Simulation summary

Cr₄Fe₂AlGa [Pmmn] was studied in SCAN, where its density of states within about 0.4 eV of the Fermi level equals 0.723 states/eV per atom.
Ag₂BiS₃ [P1̄] was studied in DFT (r2SCAN), where its bulk modulus equals 42 GPa.
Within DFT (r2SCAN), AuNb(PO₄)₂ [C2/m] is found to have an electron effective mass of 1.40 m_e.
Within r2SCAN+rVV10, Rb7O2I3 [Cmmm] is found to have an electron effective mass of 0.35 m_e.